Calculated properties

A (100)-oriented surface of α-Mg₂SiO₄ was studied in DD-RSH-CAM, as a correction to r2SCAN, where its surface IP (DD-RSH-CAM) equals 8.24 eV and its surface electron affinity (EA) from the DD-RSH-CAM hybrid functional equals -0.87 eV.
A (001)-oriented surface of Ag₂CdSiSe₃S (No. 8) was studied in DD-RSH-CAM, as a correction to r2SCAN+rVV10, where its surface IP (DD-RSH-CAM) equals 5.60 eV and its surface electron affinity (EA) from the DD-RSH-CAM hybrid functional equals 3.60 eV.